Simulation summary

r²SCAN predicts that Ba4AgSb3O12 in No. 229 has a Sb–O nearest-neighbor distance of 1.89 Å, an Ag–O nearest-neighbor distance of 2.29 Å and a Ba–O nearest-neighbor distance of 2.96 Å.

r²SCAN predicts that Ni6Ge2H in Fm-3m has a Ni–H nearest-neighbor distance of 1.80 Å and a Ni–Ge nearest-neighbor distance of 2.52 Å.

r²SCAN+rVV10 predicts that Fr2TlBiI6 in No. 225 has a Bi–I nearest-neighbor distance of 3.05 Å, a Tl–I nearest-neighbor distance of 3.23 Å and a Fr–I nearest-neighbor distance of 4.44 Å.

r²SCAN predicts that Mg3Ag in No. 194 has a Mg–Ag nearest-neighbor distance of 2.98 Å.